First-principles data

Q: What does GGA-PBE give for Ba2BiI (space group R-3m)?
A: The unit cell volume (hexagonal axes, 12 atoms) is 575.4 Å³.

Task: estimate the r²SCAN result for Li2CuSn (space group F-43m).
Answer: unit cell volume 245.0 Å³ and number of formula units Z 4

Task: estimate the r²SCAN result for monoclinic Hf3Au4Sn4 (space group Cm).
Answer: unit cell volume (22 atoms) 526.9 Å³

Task: estimate the MACE-MPA-0 (machine-learned potential) result for Ba2AsTaO6 (space group P4/mmm).
Answer: unit cell volume (Z = 1) 146.4 Å³

Task: estimate the GGA-PBE result for cubic FePb2TaO6 (space group Fm-3m) (remark: not the ground state).
Answer: unit cell volume 526.9 Å³ and number of formula units Z 4

Q: What does SevenNet-0 (machine-learned potential) give for monoclinic ZrGe3O8 (space group Pm)?
A: The unit cell volume is 181.8 Å³ and the number of atoms in the cell is 12.

Task: estimate the GGA-PBEsol result for tetragonal Mg3ZnSe4 (space group I-42m).
Answer: unit cell volume 402.9 Å³ and number of formula units Z 2

Q: What does MACE-MPA-0 (a learned potential that was trained on PBE), at its own relaxed structure and not DFT's give for MnP-type palladium monogermanide (space group Pnma)?
A: The unit cell volume is 131.8 Å³ and the number of atoms in the cell is 8.

Q: What does HSE give for tetragonal Ba8SbAs3H4 (space group I4mm)?
A: The unit cell volume is 944.5 Å³ and the number of formula units Z is 2.

Q: What does PBE0 give for Ca7LaF16 (space group Fm-3m)?
A: The unit cell volume (96 atoms) is 1356 Å³.

Q: What does GGA-PBE give for monoclinic ordered Ta0.75Nb0.25N (space group C2)?
A: The unit cell volume is 174.9 Å³ and the number of atoms in the cell is 16.

Task: estimate the r²SCAN+U result for monoclinic CeCl2F (space group C2/c).
Answer: unit cell volume (16 atoms) 376.0 Å³

Q: What does r²SCAN give for tetragonal La2SbO2 (space group I4/mmm)?
A: The unit cell volume (Z = 2) is 230.8 Å³.

Q: What does r²SCAN+U give for monoclinic KNaNi2O4 (space group P2_1/c)?
A: The unit cell volume is 171.8 Å³ and the number of atoms in the cell is 16.

Task: estimate the Stillinger-Weber (force field) result for Cd2Zn3SSe4 (space group R3m).
Answer: unit cell volume (hexagonal axes) 723.4 Å³ and number of atoms in the cell 30

Q: What does HSE give for BaCaN4 (space group C2)?
A: The unit cell volume is 187.9 Å³ and the number of formula units Z is 2.

Task: estimate the HSE result for tetragonal Sc2HfSnC (space group P4/mmm).
Answer: unit cell volume (5 atoms) 91.20 Å³ and volume per atom 18.24 Å³

Q: What does r²SCAN give for monoclinic Li2Nb4O11 (space group C2/c)?
A: The unit cell volume (Z = 4) is 821.4 Å³ and the volume per atom is 12.08 Å³.

Task: estimate the PET-OMat-S (machine-learned potential) result for orthorhombic PdNiSi2 (space group Pmn2_1).
Answer: unit cell volume (Z = 2) 109.0 Å³ and volume per atom 13.63 Å³

Task: estimate the CHGNet 0.3.0 (machine-learned potential) result for tetragonal HfO (hafnium(II) oxide) (space group I4_1md).
Answer: unit cell volume 98.84 Å³, number of atoms in the cell 8 and volume per atom 12.35 Å³

Q: What does r²SCAN give for tetragonal ZrMo4 (space group I4/m)?
A: The unit cell volume (10 atoms) is 166.7 Å³.

Task: estimate the r²SCAN result for tetragonal YScGa2N4 (space group P4/mmm).
Answer: unit cell volume 92.70 Å³ and number of formula units Z 1

Task: estimate the r²SCAN+SOC result for α-VIr (space group Cmmm).
Answer: unit cell volume (Z = 4) 108.5 Å³

Q: What does GGA-PBEsol give for trigonal In2O3 (indium sesquioxide) (space group P3_121)?
A: The unit cell volume (15 atoms) is 183.7 Å³.

Q: What does r²SCAN give for pseudo-hollandite TlCr5S8?
A: The unit cell volume (Z = 2) is 519.1 Å³.

Q: What does r²SCAN+rVV10 give for monoclinic Be(BF4)F (space group Cc)?
A: The unit cell volume is 316.1 Å³ and the number of atoms in the cell is 28.

Task: estimate the r²SCAN result for tetragonal AgGaSnSiP4 (space group I-4).
Answer: unit cell volume 341.3 Å³, number of formula units Z 2 and volume per atom 21.33 Å³

Task: estimate the r²SCAN+rVV10 result for trigonal Bi2CI2 (space group P-3m1).
Answer: unit cell volume 142.6 Å³ and number of formula units Z 1

Q: What does r²SCAN give for triclinic Sn2Te3 (space group P1)?
A: The unit cell volume is 345.6 Å³ and the number of formula units Z is 2.

Q: What does r²SCAN+D3(BJ) give for rhombohedral FrRuF6 (space group R-3m)?
A: The unit cell volume (hexagonal axes) is 454.4 Å³, the number of atoms in the cell is 24 and the volume per atom is 18.93 Å³.

Task: estimate the r²SCAN+rVV10 result for orthorhombic Cd2GeO4 (cadmium orthogermanate) (space group Ama2).
Answer: unit cell volume 364.8 Å³ and number of atoms in the cell 28

Task: estimate the r²SCAN+rVV10 result for orthorhombic RbAg2Br3 (space group Cmcm).
Answer: unit cell volume (24 atoms) 757.0 Å³